We ran r2SCAN+rVV10 on Tl₃Bi₂NpTe₆ (space group C2/m, No. 12) and found that its electric field gradient (EFG) Vzz at bismuth nuclei is -6.89 ×10²¹ V/m², its asymmetry parameter η of the Bi EFG tensor is 0.19, its absolute value of the nuclear quadrupole coupling constant of bismuth is 70.3 MHz and its highest NQR transition frequency for Bi is 11.7 MHz. We ran r2SCAN+rVV10 on CsKSnSe₂S (space group C2/m, No. 12) and found that its electric field gradient (EFG) Vzz at cesium nuclei is 5.17 ×10²¹ V/m², its asymmetry parameter η of the Cs EFG tensor is 0.23, its absolute value of the nuclear quadrupole coupling constant of cesium is 0.429 MHz, its highest NQR transition frequency for Cs is 0.091 MHz, its electric field gradient (EFG) Vzz at potassium nuclei is -0.39 ×10²¹ V/m² and its asymmetry parameter η of the K EFG tensor is 0.38. We ran r2SCAN+rVV10 on Tl₅AcTe₄ (space group C2/m, No. 12) and found that its electric field gradient (EFG) Vzz at actinium nuclei is 3.48 ×10²¹ V/m² and its asymmetry parameter η of the Ac EFG tensor is 0.21. When Sc₆Ni₂N (space group P2₁/c, No. 14) is calculated with r²SCAN, the electric field gradient (EFG) Vzz at nickel nuclei is 4.00 ×10²¹ V/m², the asymmetry parameter η of the Ni EFG tensor is 0.57, the absolute value of the nuclear quadrupole coupling constant of nickel is 15.7 MHz, the highest NQR transition frequency for Ni is 8.25 MHz, the electric field gradient (EFG) Vzz at nitrogen nuclei is -0.24 ×10²¹ V/m² and the asymmetry parameter η of the N EFG tensor is 0.54. We ran r²SCAN on CaLaNiPd (space group Amm2) and found that its electric field gradient (EFG) Vzz at calcium nuclei is -0.55 ×10²¹ V/m², its asymmetry parameter η of the Ca EFG tensor is 0.15, its absolute value of the nuclear quadrupole coupling constant of calcium is 0.542 MHz, its highest NQR transition frequency for Ca is 0.116 MHz, its electric field gradient (EFG) Vzz at lanthanum nuclei is -2.04 ×10²¹ V/m² and its asymmetry parameter η of the La EFG tensor is 0.32. We ran r²SCAN on CaMg₂Ti₂O₇ (space group Imm2, No. 44) and found that its electric field gradient (EFG) Vzz at calcium nuclei is 1.56 ×10²¹ V/m², its asymmetry parameter η of the Ca EFG tensor is 0.01, its absolute value of the nuclear quadrupole coupling constant of calcium is 1.54 MHz, its highest NQR transition frequency for Ca is 0.330 MHz, its electric field gradient (EFG) Vzz at magnesium nuclei is -1.82 ×10²¹ V/m² and its asymmetry parameter η of the Mg EFG tensor is 0.85. When HgH₂SeBr₂ (space group Cmc2₁, No. 36) is calculated with r2SCAN+rVV10, the electric field gradient (EFG) Vzz at bromine nuclei is -20.2 ×10²¹ V/m², the asymmetry parameter η of the Br EFG tensor is 0.71, the absolute value of the nuclear quadrupole coupling constant of bromine is 151 MHz and the highest NQR transition frequency for Br is 81.6 MHz. We ran r²SCAN on La₃Ag₄Ga₂ (space group C2/m, No. 12) and found that its electric field gradient (EFG) Vzz at gallium nuclei is 7.47 ×10²¹ V/m², its asymmetry parameter η of the Ga EFG tensor is 0.01, its absolute value of the nuclear quadrupole coupling constant of gallium is 30.9 MHz and its highest NQR transition frequency for Ga is 15.5 MHz. When RbK₂BiSe₃ (space group P2₁3, No. 198) is calculated with r2SCAN+rVV10, the electric field gradient (EFG) Vzz at rubidium nuclei is -2.06 ×10²¹ V/m², the asymmetry parameter η of the Rb EFG tensor is 0.00, the absolute value of the nuclear quadrupole coupling constant of rubidium is 6.64 MHz, the highest NQR transition frequency for Rb is 3.32 MHz, the electric field gradient (EFG) Vzz at bismuth nuclei is -30.9 ×10²¹ V/m² and the asymmetry parameter η of the Bi EFG tensor is 0.00. We ran r²SCAN on RbFeUS₃ (space group Cmcm, No. 63) and found that its electric field gradient (EFG) Vzz at rubidium nuclei is -2.53 ×10²¹ V/m², its asymmetry parameter η of the Rb EFG tensor is 0.67, its absolute value of the nuclear quadrupole coupling constant of rubidium is 8.17 MHz, its highest NQR transition frequency for Rb is 4.38 MHz, its electric field gradient (EFG) Vzz at iron nuclei is -1.81 ×10²¹ V/m² and its asymmetry parameter η of the Fe EFG tensor is 0.83. When NH4CsF2 (space group Pnma) is calculated with r²SCAN, the electric field gradient (EFG) Vzz at cesium nuclei is -4.19 ×10²¹ V/m², the asymmetry parameter η of the Cs EFG tensor is 0.10, the absolute value of the nuclear quadrupole coupling constant of cesium is 0.348 MHz, the highest NQR transition frequency for Cs is 0.074 MHz, the electric field gradient (EFG) Vzz at nitrogen nuclei is 0.60 ×10²¹ V/m² and the asymmetry parameter η of the N EFG tensor is 0.67. When MnCo₂Sn₃ (space group Cmmm, No. 65) is calculated with r²SCAN, the electric field gradient (EFG) Vzz at manganese nuclei is -4.45 ×10²¹ V/m², the asymmetry parameter η of the Mn EFG tensor is 0.60, the absolute value of the nuclear quadrupole coupling constant of manganese is 35.5 MHz, the highest NQR transition frequency for Mn is 10.0 MHz, the electric field gradient (EFG) Vzz at cobalt nuclei is 2.74 ×10²¹ V/m² and the asymmetry parameter η of the Co EFG tensor is 0.79.